First-principles data

When Pb at infinite dilution in GaCoGe2 in Cmcm, orthorhombic is calculated with r2SCAN, the solution energy of Pb relative to its pure element is 1.31 eV, the lead solution energy E_sol at saturation is 1.31 eV and the relaxation volume of the Pb solute is 13.1 Å3.